Computed values

Within r2SCAN meta-GGA, Pd3PtGa (space group Pnma) is found to have an energy above the ground-state hull of 31 meV per atom, a cohesive energy (E_coh) of 4.54 eV per atom, a DOS at EF of 0.77 per eV per atom, a Sommerfeld parameter γ from the bare DOS at EF of 9.05 mJ/(mol K²), a mass per unit volume of 13.06 g/cm³ and a DFT+SOC formation energy of -0.372 eV per atom. the Sc-Ir-Bi compound Sc5IrBi2 (space group #62) was studied in r2SCAN meta-GGA, where its energy above the ground-state hull equals 0.0 meV per atom, its cohesive energy (E_coh) equals 4.78 eV per atom, its DOS at EF equals 0.64 per eV per atom, its Sommerfeld parameter γ from the bare DOS at EF equals 12.00 mJ/(mol K²), its mass per unit volume equals 7.40 g/cm³ and its DFT+SOC formation energy equals -0.781 eV per atom. Within PBEsol+DMFT, the V-Ni compound V5Ni (space group #65) is found to have an electronic specific-heat coefficient γ of 22.764 mJ/(mol K²). Y4ON3 (space group Pm-3m) was studied in r2SCAN meta-GGA, where its energy above the ground-state hull equals 14 meV per atom, its cohesive energy (E_coh) equals 6.51 eV per atom, its DOS at EF equals 0.15 per eV per atom, its Sommerfeld parameter γ from the bare DOS at EF equals 2.88 mJ/(mol K²) and its mass per unit volume equals 5.97 g/cm³. the Ti-Pd-Au compound Ti2PdAu2 (space group #12) was studied in r2SCAN meta-GGA, where its energy above the ground-state hull equals 42 meV per atom, its cohesive energy (E_coh) equals 4.59 eV per atom, its DOS at EF equals 0.50 per eV per atom, its Sommerfeld parameter γ from the bare DOS at EF equals 5.85 mJ/(mol K²), its mass per unit volume equals 12.06 g/cm³ and its DFT+SOC formation energy equals -0.553 eV per atom. the yttrium silver tin selenide YAg2SnSe4 (space group #10) was studied in r2SCAN meta-GGA, where its energy above the ground-state hull equals 34 meV per atom, its cohesive energy (E_coh) equals 3.76 eV per atom, its DOS at EF equals 0.16 per eV per atom, its Sommerfeld parameter γ from the bare DOS at EF equals 3.04 mJ/(mol K²), its mass per unit volume equals 6.48 g/cm³ and its DFT+SOC formation energy equals -0.847 eV per atom. B21O24N5 (space group #149) was studied in r2SCAN, quasi-harmonic to first order, at constant pressure, with the electrons' part, if any, where its heat capacity at constant pressure at 300 K (r2SCAN) equals 590 J/(mol K). Within r2SCAN meta-GGA, the Y-Au compound YAu3 (space group #225) is found to have an energy above the ground-state hull of 55 meV per atom, a cohesive energy (E_coh) of 4.30 eV per atom, a DOS at EF of 0.45 per eV per atom, a Sommerfeld parameter γ from the bare DOS at EF of 4.20 mJ/(mol K²), a mass per unit volume of 14.07 g/cm³ and a DFT+SOC formation energy of -0.701 eV per atom. zeta phase Zn13Fe was studied in PBEsol+DMFT, where its electronic specific-heat coefficient γ equals 11.89 mJ/(mol K²). Within r2SCAN+U, Ni2Sc2O7 (space group Fd-3m) is found to have an equilibrium volume at 300 K of 9.71 Å^3/atom, a crystal density (300 K) of 4.96 g/cm³, a bulk modulus without zero-point or thermal effects of 232 GPa, a modulus of hydrostatic compression at a temperature of 0 K of 225 GPa, a modulus of hydrostatic compression at a temperature of 300 K of 222 GPa and an isobaric heat capacity at 300 K of 197 J/(mol K). the vanadium nickel platinum silicide V2NiPtSi2 (space group #31) (double counting: fixed, bands: pbesol, kelvin: 600) was studied in PBEsol+DMFT at 600 K with a fixed double counting, where its magnetic-ion PDOS normalized to the total DOS at the poorer DMFT gap edge (0 when the gap is absent or determined by a wide band) equals 0.00 % and its electronic heat capacity coefficient by DMFT equals 26.4 mJ/(mol K²). VSe (vanadium monoselenide) (space group #194) was studied in r2SCAN, quasi-harmonic to first order, at constant pressure, with the electrons' part, if any, where its heat capacity at constant pressure at 300 K (r2SCAN) equals 47.4 J/(mol K).